DFT results

| crystal | space group | functional | remark | result |
|---|---|---|---|---|
| KSnS | P-3m1 | r²SCAN+rVV10 | - | unit-cell volume (Z = 2) 210.4 Å³ |
| CuAl2-type iron distannide | - | r2SCAN | - | unit-cell volume 230.6 Å³; number of formula units Z 4 |
| Rb₇Fe₂F₁₁ | I4/mmm | r²SCAN+U | - | unit-cell volume (Z = 2) 766.0 Å³ |
| Sr₂HfSnN₄ | C2/m | SevenNet-l3i5 (machine-learned potential) | - | unit-cell volume (16 atoms) 233.3 Å³ |
| ZnTe2O5 | Pbcn | r2SCAN | - | unit-cell volume 468.8 Å³; number of atoms in the cell 32 |
| rock-salt nickel oxide | - | r2SCAN | not the ground state; doubtful | unit-cell volume 73.51 Å³; number of atoms in the cell 8 |
| Al₂GeSiO₇ | Cm | SevenNet-0 (machine-learned potential) | - | unit-cell volume (Z = 2) 236.9 Å³ |
| BeZnSe₂ | P3m1 | PBE | - | unit-cell volume (4 atoms) 81.83 Å³ |
| Na₂IrF₆ (sodium hexafluoroiridate(IV)) | P-31m | HISS | - | unit-cell volume 120.7 Å³; number of formula units Z 1; volume per atom 13.41 Å³ |
| Au2SiTe3 | Cmc21 | SCAN+rVV10 | - | unit-cell volume (Z = 4) 719.0 Å³; volume per atom 29.96 Å³ |
| Zr₂S | P-3m1 | r2SCAN | - | unit-cell volume (Z = 1) 60.99 Å³; volume per atom 20.33 Å³ |
| Cu2CdSnSe2S2 | C2 | r²SCAN+rVV10 | - | unit-cell volume 359.7 Å³; number of formula units Z 2 |
| K₂GeOS₂ | P-1 | r2SCAN | - | unit-cell volume (Z = 2) 308.4 Å³ |
| YPO₄ (yttrium phosphate) | P6₂22 | r2SCAN | - | unit-cell volume (Z = 3) 367.7 Å³; volume per atom 20.43 Å³ |
| RbSiTe₂ | I4/mcm | PBEsol | - | unit-cell volume (16 atoms) 515.6 Å³; volume per atom 32.22 Å³ |
| Mg3HfZr2Ni6 | Immm | HSE06 | - | unit-cell volume 357.1 Å³; number of atoms in the cell 24 |
| Hg₂SSe | P6₃mc | Stillinger-Weber (force field) | - | unit-cell volume 212.6 Å³; number of atoms in the cell 8 |
| SnPb4Ge5 | I-4 | rSCAN | - | unit-cell volume (20 atoms) 631.1 Å³; volume per atom 31.56 Å³ |
| Ba₂SrHf₃O₉ | Cmmm | SevenNet-0 (machine-learned potential) | - | unit-cell volume 438.6 Å³; number of atoms in the cell 30 |
| TaTi3Si2Ge2 | Pmmm | PBE | - | unit-cell volume 126.1 Å³; number of atoms in the cell 8 |
| W₅Al₂C₃ | R-3m | PBEsol | - | unit-cell volume (hexagonal axes) 378.5 Å³; number of formula units Z 3 |
| PNH₃Cl₃ | Cm | r²SCAN+D4 | - | unit-cell volume 289.8 Å³; number of formula units Z 2; volume per atom 18.11 Å³ |
| Fe₃Ti₂Si | P-3m1 | LDA | - | unit-cell volume (6 atoms) 67.62 Å³; volume per atom 11.27 Å³ |
| Pd₂PtAg | P4/mmm | PBEsol | - | unit-cell volume 60.50 Å³; number of formula units Z 1 |
| Nb₄TaAlMo₂ | P4/mmm | PET-OMat-S (machine-learned potential) | - | unit-cell volume (Z = 1) 139.0 Å³ |
| ScGaN2 | P4/mmm | PBEsol | - | unit-cell volume (4 atoms) 41.87 Å³ |
| Ag2ZnGeSe4 | I-4 | LDA | - | unit-cell volume (Z = 2) 373.5 Å³ |
| YScNb₂O₈ | P2 | PBEsol | - | unit-cell volume 138.7 Å³; number of atoms in the cell 12 |
| AuAg₂In₄ | C2/m | PBEsol | - | unit-cell volume 305.4 Å³; number of atoms in the cell 14 |
| AgCu₂GaTe₄ | Amm2 | r2SCAN | - | unit-cell volume 440.8 Å³; number of atoms in the cell 16; volume per atom 27.55 Å³ |
| TiN (titanium nitride) | P6₃/mmc | MS-B86bl | - | unit-cell volume (Z = 2) 45.21 Å³; volume per atom 11.30 Å³ |
| wurtzite aluminum nitride | P6₃mc | LDA | - | unit-cell volume (Z = 2) 41.08 Å³; volume per atom 10.27 Å³ |